According to HSE06, C₁₄H₁₅NO in Pc has a calculated band gap of 4.4 eV. According to r²SCAN, lanthanum indate in Imma has a splitting of the top two valence bands of 0.16 eV. According to r²SCAN, Hf₃Pd₂Zn in P4mm has an elastic constant C11 of 200 GPa, an elastic constant C12 of 104 GPa, an elastic constant C13 of 128 GPa, an elastic constant C33 of 174 GPa, an elastic constant C44 of 65.2 GPa and an elastic constant C66 of 73.6 GPa. According to r²SCAN, BaCa2LaRu in P4/mmm has an EFG Vzz (Ba) of -2.31 ×10²¹ V/m², an asymmetry parameter of the electric field gradient at Ba of 0.00, an abs(CQ) for Ba of 13.2 MHz, a max. NQR freq. (Ba) of 6.60 MHz, an EFG Vzz (Ca) of -4.94 ×10²¹ V/m² and an asymmetry parameter of the electric field gradient at Ca of 0.11. According to HSE06, a neutral lithium-site vacancy (VLi) (site 2 of 3) in Li₅HF₄ in R3̄m (pure-element reservoirs, 40-atom supercell) (remark: doubtful: it includes the strain energy of another functional's geometry) has a formation energy of 4.3 eV. According to HSE06 + spin-orbit coupling, n-type carriers in dilithium naphthalenedicarboxylate in P2₁/c has a (S²σ/τ)_max at T = 300 K of 13 ×10¹⁰ W/(m K² s), a (S²σ/τ)_max at T = 600 K of 17 ×10¹⁰ W/(m K² s) and a (S²σ/τ)_max at T = 900 K of 18 ×10¹⁰ W/(m K² s). According to r2SCAN+U, Mg₃₀CoCrO₃₂ in P4/mmm has a mean atomic volume of 9 Å3/atom. At the HSE06 level, Ag₂RhF₆ in P4₂/mnm shows a calculated smallest direct band-gap energy Eg,dir of 0.96 eV.